At the r2SCAN level, CoAsS in P213 (at 300 K) shows a frequency at 50% cumulative lattice thermal conductivity of 106 1/cm and a frequency at 90% cumulative lattice thermal conductivity of 181 1/cm.
According to r2SCAN+U, InV(PO4)2 in C2/m (at 300 K) has a frequency at 50% cumulative lattice thermal conductivity of 73 1/cm and a frequency at 90% cumulative lattice thermal conductivity of 225 1/cm.
According to r2SCAN+U+rVV10, Cs3Fe2Br9 in P63/mmc (at 300 K) has a frequency at 50% cumulative lattice thermal conductivity of 21 1/cm and a frequency at 90% cumulative lattice thermal conductivity of 52 1/cm.
According to r2SCAN, ScP5 in P21/m (at 300 K) has a frequency at 50% cumulative lattice thermal conductivity of 91 1/cm and a frequency at 90% cumulative lattice thermal conductivity of 185 1/cm.
According to r2SCAN, SrSO4 in P21/c (at 600 K) has a frequency at 50% cumulative lattice thermal conductivity of 55 1/cm.
According to r2SCAN, BaP10 in Cmc21 (at 600 K) has a frequency at 50% cumulative lattice thermal conductivity of 87 1/cm and a frequency at 90% cumulative lattice thermal conductivity of 207 1/cm.
According to r2SCAN+U, MnH2P2O7 in C2/c (at 600 K) has a frequency at 50% cumulative lattice thermal conductivity of 62 1/cm and a frequency at 90% cumulative lattice thermal conductivity of 240 1/cm.
At the r2SCAN+rVV10 level, AgAlSnSe4 in I-4 (at 600 K) shows a frequency at 50% cumulative lattice thermal conductivity of 23 1/cm and a frequency at 90% cumulative lattice thermal conductivity of 63 1/cm.
At the r2SCAN level, ordered Cd0.5Zn0.5S in I-42d (at 300 K) shows a frequency at 50% cumulative lattice thermal conductivity of 38 1/cm and a frequency at 90% cumulative lattice thermal conductivity of 77 1/cm.
At the r2SCAN+rVV10 level, Sr2CaS3 in P-3m1 (at 600 K) shows a frequency at 50% cumulative lattice thermal conductivity of 67 1/cm and a frequency at 90% cumulative lattice thermal conductivity of 157 1/cm.
At the r2SCAN+rVV10 level, Ga4SnSb2Se in I-42m (at 300 K) shows a frequency at 50% cumulative lattice thermal conductivity of 35 1/cm and a frequency at 90% cumulative lattice thermal conductivity of 81 1/cm.
According to r2SCAN, Ba2SrSc2O6 in I4/mmm (at 600 K) has a frequency at 50% cumulative lattice thermal conductivity of 71 1/cm and a frequency at 90% cumulative lattice thermal conductivity of 362 1/cm.
At the r2SCAN level, GdO2 in C2/m (at 600 K) shows a frequency at 50% cumulative lattice thermal conductivity of 69 1/cm and a frequency at 90% cumulative lattice thermal conductivity of 167 1/cm.
At the r2SCAN level, RhSnSbO6 in P42nm (at 600 K) shows a frequency at 50% cumulative lattice thermal conductivity of 98 1/cm and a frequency at 90% cumulative lattice thermal conductivity of 222 1/cm.
According to r2SCAN+U, Sr2MnGaO5 in Ima2 (at 300 K) has a frequency at 50% cumulative lattice thermal conductivity of 60 1/cm and a frequency at 90% cumulative lattice thermal conductivity of 303 1/cm.
According to r2SCAN, Y3BiO7 in Cmcm (at 300 K) has a frequency at 50% cumulative lattice thermal conductivity of 56 1/cm and a frequency at 90% cumulative lattice thermal conductivity of 250 1/cm.
At the r2SCAN level, Li2BaSiS4 in I-42m (at 300 K) shows a frequency at 50% cumulative lattice thermal conductivity of 48 1/cm and a frequency at 90% cumulative lattice thermal conductivity of 137 1/cm.
At the r2SCAN level, ZnInCrSe4 in Imma (at 300 K) shows a frequency at 50% cumulative lattice thermal conductivity of 35 1/cm and a frequency at 90% cumulative lattice thermal conductivity of 104 1/cm.
According to r2SCAN, kieserite (MgSO4·H2O) (at 300 K) has a frequency at 50% cumulative lattice thermal conductivity of 77 1/cm and a frequency at 90% cumulative lattice thermal conductivity of 212 1/cm.
According to r2SCAN, double perovskite Sr2TmSbO6 (at 600 K) has a frequency at 50% cumulative lattice thermal conductivity of 59 1/cm and a frequency at 90% cumulative lattice thermal conductivity of 200 1/cm.
According to r2SCAN, Ag2Sc2GeO6 in C2/m (at 600 K) has a frequency at 50% cumulative lattice thermal conductivity of 77 1/cm and a frequency at 90% cumulative lattice thermal conductivity of 244 1/cm.
At the r2SCAN+rVV10 level, SrAt2 in P-3m1 (at 300 K) shows a frequency at 50% cumulative lattice thermal conductivity of 24 1/cm and a frequency at 90% cumulative lattice thermal conductivity of 60 1/cm.
According to r2SCAN, HfTaO3N in P21 (at 600 K) has a frequency at 50% cumulative lattice thermal conductivity of 76 1/cm and a frequency at 90% cumulative lattice thermal conductivity of 229 1/cm.
At the r2SCAN level, Sr3BiAlO6 in P21/c (at 600 K) shows a frequency at 50% cumulative lattice thermal conductivity of 53 1/cm and a frequency at 90% cumulative lattice thermal conductivity of 476 1/cm.
According to r2SCAN+rVV10, MgAl2Te4 in I-4 (at 300 K) has a frequency at 50% cumulative lattice thermal conductivity of 35 1/cm and a frequency at 90% cumulative lattice thermal conductivity of 79 1/cm.
According to r2SCAN+U, Na2CoGeO4 in Pmn21 (at 300 K) has a frequency at 50% cumulative lattice thermal conductivity of 59 1/cm and a frequency at 90% cumulative lattice thermal conductivity of 158 1/cm.
According to r2SCAN, SrCuP2O7 in P21/c (at 300 K) has a frequency at 50% cumulative lattice thermal conductivity of 53 1/cm and a frequency at 90% cumulative lattice thermal conductivity of 160 1/cm.
According to r2SCAN+U, LiCaUF8 in I-4 (at 300 K) has a frequency at 50% cumulative lattice thermal conductivity of 28 1/cm and a frequency at 90% cumulative lattice thermal conductivity of 135 1/cm.
At the r2SCAN level, wurtz-stannite Cu2CdSiS4 (at 300 K) shows a frequency at 50% cumulative lattice thermal conductivity of 35 1/cm and a frequency at 90% cumulative lattice thermal conductivity of 55 1/cm.
According to r2SCAN+rVV10, Sr3P2 in I-42d (at 600 K) has a frequency at 50% cumulative lattice thermal conductivity of 34 1/cm and a frequency at 90% cumulative lattice thermal conductivity of 69 1/cm.
According to r2SCAN+rVV10, Sr6SeS5 in C2/m (at 300 K) has a frequency at 50% cumulative lattice thermal conductivity of 53 1/cm and a frequency at 90% cumulative lattice thermal conductivity of 118 1/cm.
At the r2SCAN+U level, Ba4Mn3HfO12 in R-3m (at 300 K) shows a frequency at 50% cumulative lattice thermal conductivity of 59 1/cm and a frequency at 90% cumulative lattice thermal conductivity of 260 1/cm.